With r²SCAN+rVV10, we obtain for anti-Ruddlesden-Popper Sr4Sb2O [#139] a B0 of 47 GPa. With r²SCAN+D4, we obtain for 1T-HfTe2 [P-3m1] a B0 of 25 GPa.